First-principles data

Formula, Space group, Functional, Result
Cs3 Na2 Sb4, C2/m, r²SCAN+rVV10, energy above hull 10 meV/atom; cohesive energy 2.33 eV/atom; states at Fermi level 0.16 per eV per atom; unenhanced Sommerfeld coefficient 3.33 mJ/(mol K²); density 4.15 g/cm³; formation energy with spin-orbit coupling -0.583 eV/atom
TiRu4Si3, Pmmm, r2SCAN, energy above hull 62 meV/atom; cohesive energy 6.24 eV/atom; states at Fermi level 0.15 per eV per atom; unenhanced Sommerfeld coefficient 2.72 mJ/(mol K²); density 8.69 g/cm³
As3 Bi1 P2 Sc6, C2/m, r2SCAN, energy above hull 47 meV/atom; cohesive energy 4.94 eV/atom; states at Fermi level 0.14 per eV per atom; unenhanced Sommerfeld coefficient 4.0 mJ/(mol K²); density 5.05 g/cm³; formation energy with spin-orbit coupling -1.457 eV/atom
Ag6Zn2In, C2/c, r2SCAN, energy above hull 47 meV/atom; cohesive energy 2.51 eV/atom; states at Fermi level 0.25 per eV per atom; unenhanced Sommerfeld coefficient 5.31 mJ/(mol K²); density 9.58 g/cm³
Cu1 Mn1 Se5 Sn2, Cmc21, r2SCAN, energy above hull 125 meV/atom; cohesive energy 3.32 eV/atom; states at Fermi level 0.43 per eV per atom; unenhanced Sommerfeld coefficient 9.18 mJ/(mol K²); density 5.91 g/cm³; formation energy with spin-orbit coupling -0.392 eV/atom
Al1 Ga2 Mn1 Se6, C2/c, r2SCAN, energy above hull 93 meV/atom; cohesive energy 3.48 eV/atom; states at Fermi level 0.22 per eV per atom; unenhanced Sommerfeld coefficient 5.1 mJ/(mol K²); density 5.11 g/cm³
BaZnIn, C2/m, r2SCAN, energy above hull 54 meV/atom; cohesive energy 2.38 eV/atom; states at Fermi level 0.79 per eV per atom; unenhanced Sommerfeld coefficient 5.58 mJ/(mol K²); density 5.95 g/cm³
Gd1 Pt2 Sn1, P63/mmc, r2SCAN, energy above hull 0.0 meV/atom; cohesive energy 5.69 eV/atom; states at Fermi level 0.45 per eV per atom; unenhanced Sommerfeld coefficient 4.24 mJ/(mol K²); density 13.5 g/cm³; formation energy with spin-orbit coupling -1.002 eV/atom